Zr$_{2}$Pd$_{9}$Zn (P4/mmm) by DFT (r2SCAN) -> energy above the ground-state hull 2 meV atom⁻¹, cohesive energy of the solid 4.85 eV per atom, electronic density of states at the Fermi level N(E$_{F}$) 0.42 per eV per atom, band-structure Sommerfeld coefficient γ$_{band}$ 12.0 mJ/(mol K²), density 10.73 g cm⁻³
Ti$_{6}$Ga$_{5}$Al (C2/m) by DFT (r2SCAN) -> energy above the ground-state hull 2 meV atom⁻¹, cohesive energy of the solid 4.34 eV per atom, electronic density of states at the Fermi level N(E$_{F}$) 0.63 per eV per atom, band-structure Sommerfeld coefficient γ$_{band}$ 17.9 mJ/(mol K²), density 5.91 g cm⁻³
Y$_{12}$Ni$_{5}$Ga (Immm) by DFT (r2SCAN) -> energy above the ground-state hull 6 meV atom⁻¹, cohesive energy of the solid 4.50 eV per atom, electronic density of states at the Fermi level N(E$_{F}$) 0.92 per eV per atom, band-structure Sommerfeld coefficient γ$_{band}$ 38.9 mJ/(mol K²), density 5.41 g cm⁻³
Mg$_{3}$Pd$_{4}$Ag (R$\bar{3}$m) by DFT (r2SCAN) -> energy above the ground-state hull 5 meV atom⁻¹, cohesive energy of the solid 3.64 eV per atom, electronic density of states at the Fermi level N(E$_{F}$) 0.38 per eV per atom, band-structure Sommerfeld coefficient γ$_{band}$ 7.20 mJ/(mol K²), density 8.01 g cm⁻³
Bi$_{2}$CuF$_{11}$ (P$\bar{1}$) by DFT (r2SCAN) -> energy above the ground-state hull 66 meV atom⁻¹, cohesive energy of the solid 3.28 eV per atom, electronic density of states at the Fermi level N(E$_{F}$) 0.14 per eV per atom, band-structure Sommerfeld coefficient γ$_{band}$ 4.6 mJ/(mol K²), density 5.67 g cm⁻³, formation energy with SOC -1.906 eV per atom
TiTa$_{2}$Sb (Ama2) by DFT (r2SCAN) -> energy above the ground-state hull 77 meV atom⁻¹, cohesive energy of the solid 6.02 eV per atom, electronic density of states at the Fermi level N(E$_{F}$) 1.06 per eV per atom, band-structure Sommerfeld coefficient γ$_{band}$ 10.00 mJ/(mol K²), density 12.22 g cm⁻³, formation energy with SOC -0.238 eV per atom
Mg$_{8}$Cu$_{2}$Zn (Immm) by DFT (r2SCAN) -> energy above the ground-state hull 66 meV atom⁻¹, cohesive energy of the solid 2.10 eV per atom, electronic density of states at the Fermi level N(E$_{F}$) 0.26 per eV per atom, band-structure Sommerfeld coefficient γ$_{band}$ 6.8 mJ/(mol K²), density 3.09 g cm⁻³
MnNp$_{3}$N$_{6}$ (Cmc2$_{1}$) by DFT (r2SCAN) -> energy above the ground-state hull 42 meV atom⁻¹, cohesive energy of the solid 5.75 eV per atom, electronic density of states at the Fermi level N(E$_{F}$) 0.33 per eV per atom, band-structure Sommerfeld coefficient γ$_{band}$ 7.8 mJ/(mol K²), density 10.45 g cm⁻³, formation energy with SOC -1.258 eV per atom
TaPt2Cu (I4/mmm) by DFT (r2SCAN) -> energy above the ground-state hull 23 meV atom⁻¹, cohesive energy of the solid 6.42 eV per atom, electronic density of states at the Fermi level N(E$_{F}$) 0.32 per eV per atom, band-structure Sommerfeld coefficient γ$_{band}$ 2.96 mJ/(mol K²), density 17.84 g cm⁻³, formation energy with SOC -0.614 eV per atom
InSnSe$_{2}$ (I4mm) by r2SCAN+rVV10 -> energy above the ground-state hull 86 meV atom⁻¹, cohesive energy of the solid 3.36 eV per atom, electronic density of states at the Fermi level N(E$_{F}$) 0.29 per eV per atom, band-structure Sommerfeld coefficient γ$_{band}$ 2.68 mJ/(mol K²), density 6.32 g cm⁻³, formation energy with SOC -0.475 eV per atom
Mg$_{2}$Pt$_{9}$In (P4/mmm) by DFT (r2SCAN) -> energy above the ground-state hull 2 meV atom⁻¹, cohesive energy of the solid 5.30 eV per atom, electronic density of states at the Fermi level N(E$_{F}$) 0.80 per eV per atom, band-structure Sommerfeld coefficient γ$_{band}$ 22.6 mJ/(mol K²), density 17.14 g cm⁻³, formation energy with SOC -0.525 eV per atom
PdAu$_{2}$Sn$_{4}$ (C2/m) by DFT (r2SCAN) -> energy above the ground-state hull 0.0 meV atom⁻¹, cohesive energy of the solid 3.66 eV per atom, electronic density of states at the Fermi level N(E$_{F}$) 0.33 per eV per atom, band-structure Sommerfeld coefficient γ$_{band}$ 5.46 mJ/(mol K²), density 10.04 g cm⁻³, formation energy with SOC -0.238 eV per atom
ordered SrCuSb$_{0.5}$As$_{0.5}$ (P$\bar{6}$m2) by DFT (r2SCAN) -> energy above the ground-state hull 21 meV atom⁻¹, cohesive energy of the solid 3.67 eV per atom, electronic density of states at the Fermi level N(E$_{F}$) 0.04 per eV per atom, band-structure Sommerfeld coefficient γ$_{band}$ 0.24 mJ/(mol K²), density 5.69 g cm⁻³, formation energy with SOC -0.868 eV per atom
Y$_{4}$GeCSb (Cmcm) by DFT (r2SCAN) -> energy above the ground-state hull 36 meV atom⁻¹, cohesive energy of the solid 5.24 eV per atom, electronic density of states at the Fermi level N(E$_{F}$) 0.54 per eV per atom, band-structure Sommerfeld coefficient γ$_{band}$ 8.89 mJ/(mol K²), density 5.38 g cm⁻³, formation energy with SOC -0.882 eV per atom
YRuSn (P$\bar{6}$2m) by DFT (r2SCAN) -> energy above the ground-state hull 72 meV atom⁻¹, cohesive energy of the solid 5.11 eV per atom, electronic density of states at the Fermi level N(E$_{F}$) 0.64 per eV per atom, band-structure Sommerfeld coefficient γ$_{band}$ 4.53 mJ/(mol K²), density 8.15 g cm⁻³, formation energy with SOC -0.551 eV per atom
Ir$_{5}$ZnAl$_{4}$ (P4/mmm) by DFT (r2SCAN) -> energy above the ground-state hull 6 meV atom⁻¹, cohesive energy of the solid 6.07 eV per atom, electronic density of states at the Fermi level N(E$_{F}$) 0.13 per eV per atom, band-structure Sommerfeld coefficient γ$_{band}$ 3.0 mJ/(mol K²), density 14.05 g cm⁻³, formation energy with SOC -0.892 eV per atom
HfFe$_{4}$Cu (F$\bar{4}$3m) by DFT (r2SCAN) -> energy above the ground-state hull 133 meV atom⁻¹, cohesive energy of the solid 4.82 eV per atom, electronic density of states at the Fermi level N(E$_{F}$) 0.38 per eV per atom, band-structure Sommerfeld coefficient γ$_{band}$ 5.40 mJ/(mol K²), density 9.61 g cm⁻³, formation energy with SOC -0.001 eV per atom
La$_{2}$Pt$_{3}$GaSi$_{4}$ (P$\bar{4}$m2) by DFT (r2SCAN) -> energy above the ground-state hull 0.0 meV atom⁻¹, cohesive energy of the solid 5.71 eV per atom, electronic density of states at the Fermi level N(E$_{F}$) 0.32 per eV per atom, band-structure Sommerfeld coefficient γ$_{band}$ 7.6 mJ/(mol K²), density 9.43 g cm⁻³, formation energy with SOC -1.068 eV per atom
Mg$_{6}$AuZn$_{2}$ (P$\bar{3}$m1) by DFT (r2SCAN) -> energy above the ground-state hull 92 meV atom⁻¹, cohesive energy of the solid 2.00 eV per atom, electronic density of states at the Fermi level N(E$_{F}$) 0.28 per eV per atom, band-structure Sommerfeld coefficient γ$_{band}$ 6.03 mJ/(mol K²), density 4.61 g cm⁻³, formation energy with SOC -0.158 eV per atom
Ir$_{2}$PtZn$_{6}$ (P6/mmm) by DFT (r2SCAN) -> energy above the ground-state hull 83 meV atom⁻¹, cohesive energy of the solid 3.49 eV per atom, electronic density of states at the Fermi level N(E$_{F}$) 0.28 per eV per atom, band-structure Sommerfeld coefficient γ$_{band}$ 5.94 mJ/(mol K²), density 13.11 g cm⁻³, formation energy with SOC -0.278 eV per atom
CaLa4Au5 (P4/mmm) by DFT (r2SCAN) -> energy above the ground-state hull 60 meV atom⁻¹, cohesive energy of the solid 4.32 eV per atom, electronic density of states at the Fermi level N(E$_{F}$) 0.73 per eV per atom, band-structure Sommerfeld coefficient γ$_{band}$ 17.1 mJ/(mol K²), density 9.99 g cm⁻³, formation energy with SOC -0.849 eV per atom
Nb$_{2}$FeIn (P4/mmm) by DFT (r2SCAN) -> energy above the ground-state hull 71 meV atom⁻¹, cohesive energy of the solid 4.98 eV per atom, electronic density of states at the Fermi level N(E$_{F}$) 0.45 per eV per atom, band-structure Sommerfeld coefficient γ$_{band}$ 4.24 mJ/(mol K²), density 8.66 g cm⁻³
Sc$_{6}$AuZn$_{3}$ (P2$_{1}$/m) by DFT (r2SCAN) -> energy above the ground-state hull 71 meV atom⁻¹, cohesive energy of the solid 3.60 eV per atom, electronic density of states at the Fermi level N(E$_{F}$) 0.62 per eV per atom, band-structure Sommerfeld coefficient γ$_{band}$ 14.7 mJ/(mol K²), density 5.48 g cm⁻³, formation energy with SOC -0.408 eV per atom
Ca$_{2}$Pd$_{3}$Ga$_{4}$ (Fmmm) by DFT (r2SCAN) -> energy above the ground-state hull 117 meV atom⁻¹, cohesive energy of the solid 3.72 eV per atom, electronic density of states at the Fermi level N(E$_{F}$) 0.41 per eV per atom, band-structure Sommerfeld coefficient γ$_{band}$ 8.73 mJ/(mol K²), density 6.61 g cm⁻³
Y$_{2}$Sc$_{2}$Si$_{2}$O (I4/mmm) by DFT (r2SCAN) -> energy above the ground-state hull 0.0 meV atom⁻¹, cohesive energy of the solid 5.62 eV per atom, electronic density of states at the Fermi level N(E$_{F}$) 0.37 per eV per atom, band-structure Sommerfeld coefficient γ$_{band}$ 6.16 mJ/(mol K²), density 4.12 g cm⁻³
Sc3MgAg2 (P4/mmm) by DFT (r2SCAN) -> energy above the ground-state hull 10 meV atom⁻¹, cohesive energy of the solid 3.44 eV per atom, electronic density of states at the Fermi level N(E$_{F}$) 0.80 per eV per atom, band-structure Sommerfeld coefficient γ$_{band}$ 11.34 mJ/(mol K²), density 4.92 g cm⁻³
SrAu$_{2}$Sn$_{2}$ (I4/mmm) by DFT (r2SCAN) -> energy above the ground-state hull 40 meV atom⁻¹, cohesive energy of the solid 3.58 eV per atom, electronic density of states at the Fermi level N(E$_{F}$) 0.33 per eV per atom, band-structure Sommerfeld coefficient γ$_{band}$ 3.90 mJ/(mol K²), density 9.33 g cm⁻³, formation energy with SOC -0.548 eV per atom
NiRhPd (Pmm2) by DFT (r2SCAN) -> energy above the ground-state hull 62 meV atom⁻¹, cohesive energy of the solid 4.68 eV per atom, electronic density of states at the Fermi level N(E$_{F}$) 1.16 per eV per atom, band-structure Sommerfeld coefficient γ$_{band}$ 8.22 mJ/(mol K²), density 11.15 g cm⁻³
NiPt4Cu (P4/mmm) by DFT (r2SCAN) -> energy above the ground-state hull 16 meV atom⁻¹, cohesive energy of the solid 5.34 eV per atom, electronic density of states at the Fermi level N(E$_{F}$) 0.67 per eV per atom, band-structure Sommerfeld coefficient γ$_{band}$ 9.42 mJ/(mol K²), density 17.89 g cm⁻³, formation energy with SOC -0.112 eV per atom
Ba$_{3}$Sr$_{4}$In$_{4}$ (Immm) by DFT (r2SCAN) -> energy above the ground-state hull 48 meV atom⁻¹, cohesive energy of the solid 2.49 eV per atom, electronic density of states at the Fermi level N(E$_{F}$) 0.79 per eV per atom, band-structure Sommerfeld coefficient γ$_{band}$ 20.6 mJ/(mol K²), density 4.34 g cm⁻³
Y$_{3}$BiSb$_{2}$ (P$\bar{3}$m1) by r2SCAN+rVV10 -> energy above the ground-state hull 0.0 meV atom⁻¹, cohesive energy of the solid 4.84 eV per atom, electronic density of states at the Fermi level N(E$_{F}$) 0.11 per eV per atom, band-structure Sommerfeld coefficient γ$_{band}$ 1.62 mJ/(mol K²), density 6.62 g cm⁻³, formation energy with SOC -1.313 eV per atom
SrNiCuGa (R3m) by DFT (r2SCAN) -> energy above the ground-state hull 4 meV atom⁻¹, cohesive energy of the solid 3.61 eV per atom, electronic density of states at the Fermi level N(E$_{F}$) 0.49 per eV per atom, band-structure Sommerfeld coefficient γ$_{band}$ 4.64 mJ/(mol K²), density 5.80 g cm⁻³